DFT results

[r2SCAN meta-GGA] trigonal Al₂SrSi₂ in No. 164: vibrational entropy (50 K) = 9.0 J/(mol K), vibrational entropy (100 K) = 35.5 J/(mol K), vibrational entropy (200 K) = 90.0 J/(mol K), vibrational entropy (298 K) = 132.0 J/(mol K), vibrational entropy (600 K) = 213.5 J/(mol K), vibrational entropy (1000 K) = 276.0 J/(mol K)
[r2SCAN meta-GGA] Cu3WO6 in Pa-3: vibrational entropy (50 K) = 21 J/(mol K), vibrational entropy (100 K) = 62 J/(mol K), vibrational entropy (200 K) = 145 J/(mol K), vibrational entropy (298 K) = 215 J/(mol K), vibrational entropy (600 K) = 365 J/(mol K), vibrational entropy (1000 K) = 486 J/(mol K)